Simulation summary

Zn2TiO4 (space group P4322)
functional: DFT (r2SCAN)
rms displacement of Zn along c at 298 K: 0.082 Å
rms thermal displacement of Zn atoms normal to the c axis at 298 K: 0.082 Å
rms displacement of Ti along c at 298 K: 0.077 Å
rms thermal displacement of Ti atoms normal to the c axis at 298 K: 0.076 Å
rms displacement of O along c at 298 K: 0.076 Å
rms thermal displacement of O atoms normal to the c axis at 298 K: 0.076 Å

Ca2BiMnO6 (space group C2/m)
functional: r²SCAN+U
ΔE_hull: 80 meV atom⁻¹
mass per unit volume: 5.80 g cm⁻³
ΔHf (incl. SOC): -2.206 eV atom⁻¹

ScHfCu2 (space group P4/mmm)
functional: DFT (r2SCAN)
mean atomic volume: 16.9 Å³/atom

monoclinic Bi2F2O9Rb2Se3 (space group Cm), F vacancy
functional: r²SCAN with HSE06 band edges
remark: further charges may be stable
ZPL position for hole capture by a center of charge -1: 2.75 eV
relaxation energy E_rel (hole capture, initial charge -1): 1.24 eV
average vibrational quantum for hole capture by a center of charge -1: 33 meV
HR factor S, lower limit (h⁺ capture, charge state -1): 37.5
classical barrier height Eb for nonradiative h⁺ capture at q = -1: 0.46 eV
emission maximum assuming radiative hole capture by a center of charge -1: 1.51 eV

monolayer BiOI on W(110)
functional: r²SCAN+rVV10 with HSE06 band edges
remark: this method failed a lab check: a barrier's change between two contacts, against spectra
hole injection barrier: 2.628 eV

CsEu(CO3)2 (space group C2/c)
functional: hybrid DFT (HSE06)
calculated energy band gap: 2.58 eV

hexagonal Hf6RhTe2 (space group P-62m)
functional: DFT (r2SCAN)
density of states at the Fermi energy including spin-orbit interaction: 0.52 per eV per atom

rhombohedral Br6MgV (space group R-3), +3% biaxial strain in the (0001) plane
functional: OFR2
DOS near EF (about ±0.2 eV): 0.562 states/eV per atom
degree of spin polarisation around EF: 99.74 %
largest local magnetic moment (spin contribution): 1.280 μB

hexagonal GaN3Sr3 (space group P63/m), Mn atom occupying a Ga lattice site, in the growth that favours it most
functional: r²SCAN with HSE06 band edges
remark: further charges may be stable; Its formation energy is below zero at every Fermi level, so either the crystal takes up this defect in bulk, or a competing phase that would limit it isn't listed
ΔEf(q = +2) with the Fermi energy at the VBM: -2.54 eV
ΔEf(q = +1) with the Fermi energy at the VBM: -1.70 eV

tetragonal Ag2EuF2S2Sr (space group P4mm)
functional: DFT (r2SCAN)
solar absorptance of an opaque sample: 83 %
visible light transmittance of a 10 nm film: 86 %
width of the hyperbolic region: 0.00 eV
mean imaginary part of the interband dielectric function from 800 to 2500 nm: 1.1

monoclinic TlPO3 (thallium metaphosphate) (space group P21/c)
functional: DFT (r2SCAN)
ΔE_hull: 0.0 meV atom⁻¹
crystal binding energy relative to isolated atoms: 4.78 eV atom⁻¹
mass per unit volume: 5.74 g cm⁻³
ΔHf (incl. SOC): -1.947 eV atom⁻¹

orthorhombic RhSn4Sr(010) surface (space group Cmcm)
functional: RPBE
surface energy σ: 0.34 J m⁻²